Computed values

compound	space group	case	theory	remark	result
PdAu6Zn	I4/mmm	-	r²SCAN	-	elastic constant (C11) 174 GPa; elastic constant (C12) 154 GPa; elastic constant (C13) 136 GPa; elastic constant (C33) 159 GPa; elastic constant (C44) 17.0 GPa; elastic constant (C66) 49.3 GPa
post-aragonite SrCO3	Pmmn, No. 59	-	r²SCAN	-	nearest neighbours (C–O) 1.28 Å; nearest neighbours (Sr–O) 2.61 Å
PbO-La2O3-TeO2 glass (molar ratio 38.7:7.5:53.8)	-	-	r2SCAN+rVV10	a learned potential made the glass	density 6.58 g/cm³
C2H7BaO8P	P2_1/c, No. 14	-	r2SCAN+rVV10 shifted to the HSE06 gap	-	refractive index at 589 nm (at 6° from a) 1.56; refractive index at 589 nm (along b) 1.63; refractive index at 589 nm (nearly perpendicular to the ab plane) 1.64
(11-20) Zn2Co3IrS8 surface	R-3m, No. 166	no spin	r²SCAN	may be polar	surface energy 1.11 J/m2
Mo5B6	Cmmm, No. 65	-	r²SCAN	-	elastic constant (C11) 597 GPa; elastic constant (C12) 201 GPa; elastic constant (C13) 195 GPa; elastic constant (C22) 544 GPa; elastic constant (C23) 222 GPa; elastic constant (C33) 546 GPa
Ga2Al2NP3	R3m, No. 160	-	GGA-PBEsol	-	shear modulus (Hill average) 49.24 GPa; Young's modulus (Hill average) 126.5 GPa; elastic constant C11 162.2 GPa; elastic constant C12 69.33 GPa; elastic constant C13 52.75 GPa; elastic constant C33 211.2 GPa
Pt2IrTe6	C2/m, No. 12	-	r2SCAN+rVV10	-	volume 26.8 Å³/atom
Nb4W3	R-3m, No. 166	-	r²SCAN	-	bulk modulus 233 GPa
Sr2Bi2O2Se3	C2/m	holes	r2SCAN with spin–orbit coupling	The undoped crystal's own electrons and holes change the coefficient by 10 μV/K or more up to 10¹⁸ per cm³ at 900 K, and the second set's often at heavier doping and lower temperature too. Those values hang on the gap, and on giving electrons and holes the same relaxation time. r2SCAN usually makes a gap too narrow. HSE06 gives these bands a gap of 1.24 eV	highest power factor over relaxation time (300 K) 8.6 ×10¹⁰ W/(m K² s); highest power factor over relaxation time (600 K) 26 ×10¹⁰ W/(m K² s); highest power factor over relaxation time (900 K) 44 ×10¹⁰ W/(m K² s)
(SiO2)0.815(Na2O)0.185 glass	-	-	r2SCAN+rVV10	a learned potential made the glass; this method failed its lab check; its conductivities tend to be low	Allen-Feldman thermal conductivity at 300 K 0.815 W/(m K); thermal diffusivity at 300 K 0.441 mm²/s
V3Cr3B4	Amm2, No. 38	-	r²SCAN	-	plasma frequency 3.46 eV; rms Fermi velocity 3.27 ×10⁵ m/s; resistivity times mean free path 14.3 ×10⁻¹⁶ Ω m²; lowest plasma frequency 3.45 eV; highest plasma frequency 3.49 eV; resistivity times mean free path along best axis 12.4 ×10⁻¹⁶ Ω m²
CsKMg2Bi2	P4mm	-	HSE	-	calculated band gap 0.94 eV
In4NSbPAs	Cm, No. 8	+0.75% uniaxial strain along [010]	r²SCAN	-	lowest optical phonon at the zone centre (negative if imaginary) 41.28 cm⁻¹
NaLi3CoTeO6	C2, No. 5	-	r2SCAN+U	-	nearest neighbours (Te–O) 1.93 Å; nearest neighbours (Li–O) 2.06 Å; nearest neighbours (Co–O) 2.08 Å; nearest neighbours (Na–O) 2.24 Å
Ti2NiGe2	C2/m, No. 12	-	r²SCAN	-	shear modulus 73.8 GPa; Young's modulus 191 GPa; Poisson ratio 0.29; density 6.75 g/cm³; hydrostatic bulk modulus 153 GPa
BiOBr (001) with a SrTl (110) overlayer	-	-	r2SCAN+rVV10	-	shortest distance across 3.22 Å
CsHg(NO3)Cl2	P6_3/mmc, No. 194	-	r²SCAN	-	strongest infrared line 1349 cm-1; strongest infrared line's intensity 1709 km/mol; total infrared intensity 2083 km/mol; highest polar longitudinal frequency 1383 cm-1
YAsO3	P2_1/m, No. 11	-	r²SCAN	-	electrons per atom (filled shells, O 2p) 4.9; band centre from the valence band top (filled shells, O 2p) -3.33 eV
TiAuAg2	I4/mmm, No. 139	on the lattice of ScAuAg2	optB88-vdW	-	net magnetic moment 0.22 μB/atom
Pt2InGe	Pmmn, No. 59	-	r²SCAN	-	colour CIELAB (L*) 78; colour CIELAB (a*) 3; colour CIELAB (b*) 2; colour CIELAB (C*) 4
KLaO2	R-3m, No. 166	-	r²SCAN	-	rms displacement along one axis at 0 K (K) 0.061 Å; rms displacement along one axis at 0 K (La) 0.034 Å; rms displacement along one axis at 0 K (O) 0.063 Å
Mg2ZrZn6	P6/mmm, No. 191	-	r²SCAN	-	density 5.910 g/cm³; mean distance to the nearest neighbour 2.661 Å; lattice constant a 7.623 Å; lattice constant c 2.971 Å; mean distance from the Zr site to its 14 nearest neighbours 2.955 Å
NaAu(CN3S2)2·3H2O	P-1, No. 2	-	r2SCAN+rVV10	-	bulk over shear modulus 2.80; longitudinal sound speed 3.15 km/s; transverse sound speed 1.55 km/s; mean sound speed 1.74 km/s; Debye temperature 220 K; minimum lattice thermal conductivity 0.63 W/(m K)